Compound	Space group	Case	Theory	Remark	Defect formation energy at mid-gap [eV]
sillimanite (Al2SiO5)	Pnma, #62	Mg dopant on an Al site (MgAl), site 4a at 0 0 0, in the growth that favours it most	r²SCAN with HSE06 band edges	further charges may be stable	-0.01
triclinic BiCuW2O8	P-1, #2	Sn dopant on a Bi site (SnBi), in the growth that favours it most	r²SCAN with HSE06 band edges	-	1.15
monoclinic Hg2Ge2AsP3	C2, #5	C dopant on a P site (CP), site 2b at 0 0.27 0.5, in the growth that favours it most	r²SCAN with HSE06 band edges	-	2.65
rhombohedral ordered Cd0.5Zn0.5Te	R3m, #160	N dopant on a Te site (NTe), site 3a at 0 0 0.62, in the growth that favours it most	r²SCAN+rVV10 with HSE06 band edges	-	2.02
Sr2Bi2O5	P21/m	Sr on Bi's site, site 2e at 0.62 0.25 0.04, in the growth that favours it most	r²SCAN with HSE06 band edges	further charges may be stable	1.47
CsNbB2O6	Pmn21	B vacancy, in the growth that favours it most	r²SCAN with HSE06 band edges	-	3.56
tetragonal SrHfO3	I4/mcm, #140	Cl dopant on an O site (ClO), site 4a at 0 0 0.25, in the growth that favours it most	r²SCAN with HSE06 band edges	The perfect crystal gains by a distortion that a defect or a carrier set off in another calculation, so it is probably unstable at 0 K, and these numbers are for the undistorted form	0.66
orthorhombic CdZn4Se4S	Imm2, #44	Al dopant on a Zn site (AlZn), site 4d at 0 0.4 0.02, in the growth that favours it most	r²SCAN with HSE06 band edges	-	-0.24
Na2HgO2	I4/mmm	interstitial Na, in the growth that favours it most	r²SCAN with HSE06 band edges	further charges may be stable	0.98
tetragonal OsGa3	P42/mnm, #136	B dopant on a Ga site (BGa), site 4c at 0 0.5 0, in the growth that favours it most	r²SCAN with HSE06 band edges	-	1.27
triclinic Rb4Th2(P2Se6)3	P-1, #2	As dopant on a Se site (AsSe), site 2i at 0.11 0.27 0.83, in the growth that favours it most	r²SCAN+rVV10 with HSE06 band edges	-	1.09
orthorhombic Ba3Sc(CO3)F7	Cmcm, #63	F antisite on the O site (FO), site 8g at 0.1 0.59 0.25, in the growth that favours it most	r²SCAN with HSE06 band edges	further charges may be stable	1.87
YAM (Y4Al2O9)	-	interstitial H atom (H(i)), in the growth that favours it most	r²SCAN with HSE06 band edges	further charges may be stable	0.55
orthorhombic RbAlSiO4	Pna21, #33	interstitial H atom (H(i)), in the growth that favours it most	r²SCAN with HSE06 band edges	-	1.65
chalcostibite-type CuSbSe2	-	interstitial Cu (Cu(i)), in the growth that favours it most	r²SCAN+rVV10 with HSE06 band edges	further charges may be stable	0.79
orthorhombic AuAlSe2	Ibam, #72	Si dopant on an Al site (SiAl), in the growth that favours it most	r²SCAN+rVV10 with HSE06 band edges	-	1.60